{"formula": "orthorhombic ordered Ba0.5Ca0.5O", "sg": "Pnma", "xc": "DFT (r2SCAN)", "unit cell volume [Å³]": 281.8, "number of atoms in the cell": 16}
{"formula": "CsCuF4", "sg": "P4/mmm", "xc": "DFT (LDA)", "unit cell volume [Å³]": 88.24, "number of formula units Z": 1, "volume per atom [Å³]": 14.71}
{"formula": "monoclinic Sr3Sn2MoO9", "sg": "C2/m", "xc": "r2SCAN+U", "unit cell volume (30 atoms) [Å³]": 398.7}
{"formula": "tetragonal Sc2MnPt9", "sg": "I4/mmm", "xc": "DFT (r2SCAN)", "remark": "not the ground state", "unit cell volume [Å³]": 744.4, "number of atoms in the cell": 48}
{"formula": "AgCo2O4", "sg": "Cm", "xc": "r2SCAN+U", "unit cell volume (14 atoms) [Å³]": 164.2, "volume per atom [Å³]": 11.73}
{"formula": "cubic TaRu3", "sg": "Pm-3m", "xc": "DFT-PBE", "unit cell volume (Z = 1) [Å³]": 59.18, "volume per atom [Å³]": 14.80}
{"formula": "LiZnP", "sg": "F-43m", "xc": "DFT (r2SCAN)", "unit cell volume [Å³]": 185.8, "number of formula units Z": 4, "volume per atom [Å³]": 15.48}
{"formula": "tetragonal BaPdSnSi2", "sg": "I4mm", "xc": "hybrid DFT (HSE06)", "unit cell volume (Z = 2) [Å³]": 222.8}
{"formula": "tetragonal Ba4Mg3Li", "sg": "P4/mmm", "xc": "rMS-RPBEl", "unit cell volume [Å³]": 349.3, "number of atoms in the cell": 8, "volume per atom [Å³]": 43.66}
{"formula": "tetragonal Y5Ag4Au", "sg": "P4/mmm", "xc": "DFT (r2SCAN)", "unit cell volume (Z = 1) [Å³]": 236.7, "volume per atom [Å³]": 23.67}
{"formula": "cubic Mn7Sn", "sg": "Fm-3m", "xc": "DFT (r2SCAN)", "unit cell volume (32 atoms) [Å³]": 519.8}
{"formula": "SrCu15ZnGa15Te32", "sg": "P1", "xc": "HSEsol", "unit cell volume (64 atoms) [Å³]": 1734, "volume per atom [Å³]": 27.09}
{"formula": "Ru2N", "sg": "P63/mmc", "xc": "hybrid DFT (HSE06)", "unit cell volume [Å³]": 64.51, "number of atoms in the cell": 6}
{"formula": "orthorhombic BaScAgTe3", "sg": "Cmcm", "xc": "DFT (r2SCAN)", "unit cell volume [Å³]": 744.1, "number of atoms in the cell": 24}
{"formula": "trigonal Be2AlO2N", "sg": "P3m1", "xc": "DFT (r2SCAN)", "unit cell volume [Å³]": 133.2, "number of atoms in the cell": 18, "volume per atom [Å³]": 7.400}
{"formula": "orthorhombic Cu2CdSnS2Se2", "sg": "Fmm2", "xc": "DFT (r2SCAN)", "unit cell volume [Å³]": 730.7, "number of formula units Z": 4}
{"formula": "monoclinic Mn3Al22C14", "sg": "P2/c", "xc": "DFT (r2SCAN)", "unit cell volume (78 atoms) [Å³]": 936.0}
{"formula": "monoclinic Hf2Mo2SSe5Te2", "sg": "Pm", "xc": "rVV10", "unit cell volume [Å³]": 289.7, "number of formula units Z": 1}
{"formula": "tetragonal Ti3NbFe2", "sg": "P4/mmm", "xc": "DFT (LDA)", "unit cell volume (Z = 1) [Å³]": 81.55, "volume per atom [Å³]": 13.59}
{"formula": "orthorhombic Hf2Ti2N3", "sg": "Imm2", "xc": "DFT-PBEsol", "unit cell volume (14 atoms) [Å³]": 166.4}
{"formula": "TaNbC2", "sg": "P-6m2", "xc": "DFT-PBE", "unit cell volume [Å³]": 52.87, "number of formula units Z": 1}
{"formula": "Ga2CrN3", "sg": "C2/m", "xc": "hybrid DFT (HSE06)", "unit cell volume [Å³]": 110.6, "number of formula units Z": 2, "volume per atom [Å³]": 9.214}
{"formula": "monoclinic ordered Pt3Si0.25Ge0.75", "sg": "Cm", "xc": "DFT (r2SCAN)", "unit cell volume (32 atoms) [Å³]": 489.2, "volume per atom [Å³]": 15.29}
{"formula": "Sn3GeO4", "sg": "Cm", "xc": "rVV10", "unit cell volume (16 atoms) [Å³]": 286.2}
{"formula": "ZnAl2Se4", "sg": "I-4", "xc": "DFT (LDA)", "unit cell volume (14 atoms) [Å³]": 318.4}
{"formula": "orthorhombic NbMnGe", "sg": "Pnma", "xc": "DFT (r2SCAN)", "unit cell volume [Å³]": 180.7, "number of atoms in the cell": 12, "volume per atom [Å³]": 15.06}
{"formula": "rhombohedral ZnSn(BO3)2", "sg": "R-3", "xc": "DFT (r2SCAN)", "unit cell volume (hexagonal axes, 30 atoms) [Å³]": 288.9}
{"formula": "tetragonal Ba2Sr2P2O", "sg": "I4/mmm", "xc": "r2SCAN+rVV10", "unit cell volume (14 atoms) [Å³]": 393.8}
{"formula": "orthorhombic Mg3Hg3Zn2Se8", "sg": "Cmm2", "xc": "DFT (r2SCAN)", "unit cell volume (32 atoms) [Å³]": 847.9}
{"formula": "BaPdO3", "sg": "P63/mmc", "xc": "TPSS", "unit cell volume [Å³]": 149.5, "number of atoms in the cell": 10}
{"formula": "tetragonal Fr4OCl2", "sg": "I4/mmm", "xc": "DFT-PBEsol", "unit cell volume [Å³]": 590.3, "number of formula units Z": 2}
{"formula": "InZrSe2", "sg": "C2/m", "xc": "r2SCAN+rVV10", "unit cell volume (8 atoms) [Å³]": 208.2, "volume per atom [Å³]": 26.03}